First-principles data

DFT (r2SCAN) gives Zr6GeP2 [P-62m] a Drude plasma frequency of 2.01 eV, a square root of the mean-square Fermi velocity of 3.39 ×10⁵ m/s, a ρ0λ product of 43.9 ×10⁻¹⁶ Ω m², a smallest intraband plasma frequency of 1.99 eV, a largest principal plasma frequency of 2.05 eV and a ρλ product along the best axis of 43.4 ×10⁻¹⁶ Ω m².
DFT (r2SCAN) predicts that Ca1 Se5 Y4 [R-3m] has a visible light transmittance of a 10 nm film of 80 %, a spectral width of the hyperbolic regime of 0.13 eV and an average interband dielectric loss factor ε″ over the 800–2500 nm band of 18.
DFT (PBEsol) gives the neutral point defect Cu_i in Ag4 Cu3 [R3m] (28-atom supercell) an electronic density of states near the Fermi level (within about 0.4 eV) of 0.283 states/eV per atom.
DFT (r2SCAN) predicts that Sr3FeN3 [P63/m] has a square root of the per-axis mean-square displacement (MSD) of Sr at 298 K of 0.090 Å, a square root of the per-axis mean-square displacement (MSD) of Fe at 298 K of 0.077 Å and a square root of the per-axis mean-square displacement (MSD) of N at 298 K of 0.094 Å.
DFT (r2SCAN) gives ordered In0.5Ga0.5Se [R3m] an atomic volume of 28.1 A^3/atom.
DFT (r2SCAN) gives Eu2 Fe1 N3 [P-1] a ΔEf of -0.88 eV/atom.
r²SCAN+rVV10 predicts that Ag1 C2 Sb1 [P-1] has a calculated density of 6.22 g/cm^3, a decomposition energy (negative if stable) of 40 meV/atom, a cohesive energy of 5.31 eV/atom and a DOS at the Fermi level of 0.11 per eV per atom.
HSE06+BSE predicts that C4H8N10O8 [P-1] has a lowest direct exciton binding energy of 2.168 eV and a spectral position of the lowest-energy bright exciton of 2.202 eV.
MACE-MPA-0 (machine-learned potential) gives Au1 Pt1 Se2 [P2/m] a GH of 14.14 GPa, a Young's modulus E in the Hill approximation of 39.56 GPa, a Poisson's ratio νH in the Hill approximation of 0.399, a longitudinal sound speed in the polycrystalline material of 2.929 km s⁻¹, a S-wave velocity of the polycrystalline material of 1.202 km s⁻¹ and a θD from elastic constants of 141.8 K.
hybrid DFT (HSE06) predicts that Sr1 Te2 [Pnma] has a calculated widest gap in the density of states around EF of 0.935 eV and a calculated gap between the highest occupied and lowest unoccupied levels of 0.935 eV.
HISS gives Cs3RbGd4Se8 [R-3m] an atomic volume of 32.7 A^3/atom.
HSE06+SOC predicts that holes in Mo2 Ru1 Se4 [P-1] has a maximum power factor per unit relaxation time (PF/τ) for Seebeck magnitudes ≥ 100 μV/K at 300 K of 3.6 ×10¹⁰ W/(m K² s) and a maximum power factor per unit relaxation time (PF/τ) for Seebeck magnitudes ≥ 100 μV/K at 600 K of 12 ×10¹⁰ W/(m K² s).
DFT (PBEsol) gives Ag1 Au3 Ba2 Bi4 Ca2 [Cm] a mean bond length at the Au site for 3-fold coordination of 2.849 Å and a mean bond length at the Ag site for 3-fold coordination of 2.859 Å.
hybrid DFT (HSE06) gives Co1 O6 Po1 Sr2 [P21/c] a calculated minimum direct band gap of 1.15 eV and a calculated E_gap with SO coupling of 1.17 eV.
DFT (r2SCAN) predicts that Pd1 Rh2 Se4 [C2/m] has a dNN(Rh–Se) of 2.45 Å and a dNN(Pd–Se) of 2.61 Å.
mBEEF predicts that the (10-10) surface of Cd3SSeTe [P63mc] (7.5 Å film) has a surface electron affinity (EA) of 4.19 eV.
DFT (r2SCAN) predicts that Cu2Zn(SO3)2·2H2O [P21/c] has an electron effective mass at 15° from the normal to the bc plane of 1.1 m_e, an effective electron mass in the b direction of 1.2 m_e and a conduction-band effective mass at 15° from the c axis of 1.7 m_e.
DFT (r2SCAN) predicts that Ir1 La2 Sn2 [C2/m] has a spectral reflectance R(λ) at 450 nm of 46 %, a spectral reflectance R(λ) at 550 nm of 48 %, a spectral reflectance R(λ) at 633 nm of 49 % and a spectral reflectance R(λ) at 650 nm of 48 %.
DFT (r2SCAN) gives RhCu2Zn6 [C2/m] a Drude plasma frequency of 6.29 eV, a square root of the mean-square Fermi velocity of 8.70 ×10⁵ m/s, a ρ0λ product of 11.5 ×10⁻¹⁶ Ω m², a smallest intraband plasma frequency of 5.67 eV, a largest principal plasma frequency of 7.29 eV and a ρλ product along the best axis of 8.53 ×10⁻¹⁶ Ω m².
r²SCAN+rVV10 gives As3 Ga1 K6 [P21/m] a mean net atomic charge of K from Bader analysis of 0.73 e, a mean net atomic charge of Ga from Bader analysis of 0.39 e and a mean net atomic charge of As from Bader analysis of -1.59 e.
DFT (r2SCAN) gives Mn1 Mo1 Ti2 [P4/mmm] a dNN(Ti–Mo) of 2.70 Å and a dNN(Ti–Mn) of 2.76 Å.
r²SCAN+rVV10 gives P-62m CaAgAs(10-10) on P-3m1 Ag2BaS2(0001) a work of interfacial separation of 1.39 J m⁻², a minimum atom–atom distance between film and substrate of 2.67 Å and an interface dipole barrier of -1.41 eV.
DFT (r2SCAN) predicts that Fe2 La1 N1 Si1 [Cmcm] (remark: metallic, and in good metals electrons carry most of the heat) has a ratio of bulk to shear moduli (K/G) of 1.54, a compressional wave velocity of 6.11 km s⁻¹, a shear-wave speed cs of 3.60 km s⁻¹, a Debye sound velocity vD of 3.99 km s⁻¹, a θD of 482 K and a κ_min of 1.2 W m-1 K-1.
DFT (r2SCAN) predicts that Gd3 Nb1 O7 [Pnma] has a net spin moment of 0.00 μB/atom.
DFT (r2SCAN) gives Au3 Ca1 In3 Y2 [Amm2] an interband ε2 at 3 eV of 15 and an interband ε2 at 5 eV of 5.2.
DFT (r2SCAN) gives Cu1 Sb1 Ti1 [I4/mmm] a mean net atomic charge of Ti from Bader analysis of 1.26 e, a mean net atomic charge of Cu from Bader analysis of -0.24 e and a mean net atomic charge of Sb from Bader analysis of -1.03 e.
r²SCAN+rVV10 predicts that a tetragonal WSi2(101)/monoclinic As2S3(010) stack has a minimum atom–atom distance between film and substrate of 2.09 Å and an interface dipole barrier of 0.65 eV.
rVV10 gives NbPdTe2 [P21/c] a frequency of the lowest Γ-point optical mode (negative values denote imaginary frequencies) of 47.06 cm-1.
r²SCAN+U gives Bi1 Co4 O8 [C2/m] an effective density of states for holes at T = 300 K of 2.2e+19 cm^-3, a splitting between the top valence band and the next same-spin band of 0.29 eV and an energy separation between the spin-up and spin-down valence-band maxima of 0.01 eV.
r²SCAN+U gives Ag5Fe2F12 [C2/m] a hole mass along the b-axis of 3.9 m_e and an effective hole mass parallel to a of 5.4 m_e.
r²SCAN+rVV10 with HSE06 band edges predicts that the point defect V_K in As2 B1 K3 [C2/c] (4e (0, 0.15, 0.25), under optimal growth conditions for forming this defect) (remark: further charges may be stable) has a defect formation energy of the 0 charge state for EF at the valence band edge of 1.91 eV and a defect formation energy of the -1 charge state for EF at the valence band edge of 1.98 eV.
HSE06 with r²SCAN's spin-orbit shift gives a vertical PbI2/PtSeS heterostructure of monolayers a calculated band gap of PtSeS of 2.11 eV and a calculated band gap of PbI2 of 2.54 eV.